We ran HSE06 hybrid DFT on the point defect O_{As} in aluminium arsenide and found that its net spin moment (charge +1) is 0 μB, its net spin moment (charge 0) is 1 μB and its net spin moment (charge -1) is 0 μB. When F_{i}-Si_{In} in cubic indium sesquioxide is calculated with HSE06 hybrid DFT (remark: the host may rearrange around Si_In–F_i(+1); Si_In–F_i can rearrange into a lower defect), the net spin moment (charge +1) is 1 μB. When V_{Ge}-B_{Si} in zinc-blende Si0.5Ge0.5 (modeled as an ordered alloy) is calculated with HSE06 hybrid DFT (remark: B_Si–v_Ge(0) can rearrange into a lower defect), the net spin moment (charge 0) is 1 μB. We ran HSE06 hybrid DFT on As on Si's site in diamond cubic Si (Fd-3m) and found that its net spin moment (charge +1) is 0 μB.